With PET-OMat-S (machine-learned potential), we obtain for nickeline (nickel arsenide) (P63/mmc, no. 194) a unit cell volume (4 atoms) of 57.49 Å³.

With r²SCAN, we obtain for LiSbS2 (P4/mmm, no. 123) a unit cell volume (4 atoms) of 79.41 Å³.

Calculations on LuMoO4 (P-1, no. 2) with r²SCAN yield a unit cell volume (12 atoms) of 156.0 Å³.

Calculations on BiGaS3 (P21/m, no. 11) with GGA-PBEsol yield a unit cell volume of 254.9 Å³, a number of formula units Z of 2 and a volume per atom of 25.49 Å³.

With HSE06, we obtain for BaAl4Se7 (Pc, no. 7) a unit cell volume (24 atoms) of 647.5 Å³ and a volume per atom of 26.98 Å³.

With EAM (force field), we obtain for Zr3FeCu (Fmmm) a unit cell volume (Z = 8) of 714.1 Å³.

With MS1, we obtain for LiCo2Si (Fm-3m, no. 225) a unit cell volume (Z = 4) of 157.1 Å³ and a volume per atom of 9.819 Å³.

Calculations on Ag16Cd7PdGe8S32 (P1, no. 1) with r2SCANh yield a unit cell volume (64 atoms) of 1457 Å³.

With r²SCAN, we obtain for IrAl3 (P63/mmc, no. 194) a unit cell volume of 122.1 Å³ and a number of formula units Z of 2.

With PET-MAD-S 1.6 (machine-learned potential), we obtain for Pb3SnS4 (P21/m) a unit cell volume (Z = 2) of 429.1 Å³.

Calculations on foordite tin niobate with r2SCAN+rVV10 yield a unit cell volume of 462.6 Å³, a number of atoms in the cell of 36 and a volume per atom of 12.85 Å³.

Calculations on Ca4Sc6O13 (I-43m, no. 217) with MACE-MPA-0 (machine-learned potential) yield a unit cell volume of 848.7 Å³ and a number of formula units Z of 2.

Calculations on Lu2YN3 (Immm, no. 71) with optB88-vdW yield a unit cell volume (Z = 2) of 165.7 Å³ and a volume per atom of 13.81 Å³.

With r²SCAN, we obtain for Co4PtNi (Pmm2, no. 25) a unit cell volume of 69.67 Å³ and a number of atoms in the cell of 6.

Calculations on GeSiCSn (R3m, no. 160) with GGA-PBE yield a unit cell volume (hexagonal axes, Z = 3) of 233.7 Å³.

With r²SCAN, we obtain for YTa3N6 (P63/m, no. 176) a unit cell volume (60 atoms) of 742.2 Å³ and a volume per atom of 12.37 Å³.

With r²SCAN, we obtain for CsSbSeTe (R3m, no. 160) a unit cell volume (hexagonal axes) of 435.3 Å³ and a number of atoms in the cell of 12.

With r2SCAN+D3, we obtain for monoclinic MoO2 (P21/c) a unit cell volume of 130.6 Å³ and a number of formula units Z of 4.

Calculations on Y2CdSe4 (Pnma) with r2SCAN+rVV10 yield a unit cell volume (28 atoms) of 787.9 Å³.

With revPBE, we obtain for YB4 (P4/mbm) a unit cell volume (20 atoms) of 206.0 Å³.

With r²SCAN, we obtain for Ca2Ni3Sn (R-3m, no. 166) a unit cell volume (hexagonal axes, Z = 3) of 316.8 Å³.

Calculations on Rb2Sc2As2S (I4/mmm, no. 139) with r²SCAN yield a unit cell volume (14 atoms) of 408.5 Å³ and a volume per atom of 29.18 Å³.

With GGA-PBEsol, we obtain for V2FeGaN (P4/mmm, no. 123) a unit cell volume of 56.33 Å³, a number of formula units Z of 1 and a volume per atom of 11.27 Å³.

With GGA-PBE, we obtain for LiCaN (Pnma, no. 62) a unit cell volume (Z = 4) of 172.3 Å³.

Calculations on Ca3MgC (Pm-3m, no. 221) with PET-MAD-S 1.6 (machine-learned potential) yield a unit cell volume of 137.5 Å³ and a number of formula units Z of 1.

With GGA-PBEsol, we obtain for Na4AuTl3 (P-4m2, no. 115) (remark: doubtful: it relaxed to a cell whose proportions differ from the given one's by over 8%) a unit cell volume (Z = 1) of 192.7 Å³ and a volume per atom of 24.08 Å³.

With HSE06, we obtain for Ag2ZnSiTe4 (I-42m, no. 121) a unit cell volume of 483.1 Å³ and a number of atoms in the cell of 16.

Calculations on HfSiS (Pnma, no. 62) with r²SCAN yield a unit cell volume of 206.5 Å³ and a number of formula units Z of 4.

With SOGGA11, we obtain for PbSn3Se2S2 (Cmmm) a unit cell volume of 401.6 Å³ and a number of atoms in the cell of 16.

With LDA, we obtain for TlGeP (P3m1, no. 156) a unit cell volume of 149.4 Å³, a number of atoms in the cell of 6 and a volume per atom of 24.89 Å³.

Calculations on SrPtBr6 (R-3, no. 148) with AM05 yield a unit cell volume (hexagonal axes, Z = 3) of 708.5 Å³.

Calculations on W2CoPtP2 (Pmn21, no. 31) with PET-MAD-S 1.6 (machine-learned potential) yield a unit cell volume (12 atoms) of 159.1 Å³ and a volume per atom of 13.26 Å³.